r²SCAN+U+rVV10 gives orthorhombic Cl3FeOZn in Pmm2, No. 25 a density of 3.39 g/cc and a signed distance to the hull of all other phases (positive above) of 16 meV atom⁻¹. PBE predicts that rhombohedral I3La2 in R-3m, No. 166 has a density of 5.35 g/cc, a signed distance to the hull of all other phases (positive above) of 65 meV atom⁻¹, an atomization energy per atom of 3.71 eV/atom and a total DOS at the Fermi energy of 0.46 per eV per atom. r²SCAN predicts that tetragonal InNb in P4/nmm, No. 129 has a density of 8.53 g/cc, a signed distance to the hull of all other phases (positive above) of 109 meV atom⁻¹ and a total DOS at the Fermi energy of 0.48 per eV per atom. PBE gives rhombohedral C3U4Zr in R-3m, No. 166 a density of 14.68 g/cc, a signed distance to the hull of all other phases (positive above) of -50 meV atom⁻¹, an atomization energy per atom of 7.20 eV/atom and a total DOS at the Fermi energy of 1.59 per eV per atom.